At the rev-vdW-DF2 level, a 2D slab of 3R-Lu2CCl2 (thickness of 2 layers) shows a cleaving energy of 0.23 J/m2. According to r2SCAN+D3(BJ), a 2D slab of ZrSn3Se8 (P2/m, no. 10) (1-layer slab) has a cleaving energy of 0.30 J/m2. According to PET-OMAD-S+D3(BJ) (machine-learned potential), a 2D slab of Ga6Te2Se3S (Cm, no. 8) (thickness of 2 layers) has a cleaving energy of 0.51 J/m2. According to MACE-MPA-0+D3(BJ) (machine-learned potential), a 2D slab of RuInI6 (C2, no. 5) (thickness of 2 layers) has a cleaving energy of 0.30 J/m2. According to rVV10, a 2D slab of Zr2SSe3 (Pmn21, no. 31) (1-layer slab) has a cleaving energy of 0.36 J/m2. According to rVV10, a sheet of NbPdTe2 (P21/c) (2 layers) has a cleaving energy of 0.51 J/m2.